First-principles data

DFT-r2SCAN gives the Pd-Ga-Al compound Pd₅GaAl₂ [Pbam, orthorhombic] an electronic density of states at the Fermi level N(EF) of 0.38 per eV per atom. DFT-r2SCAN predicts that Ca₃AuN (calcium gold nitride) [Pnma, orthorhombic] has an electronic density of states at the Fermi level N(EF) of 0.53 per eV per atom.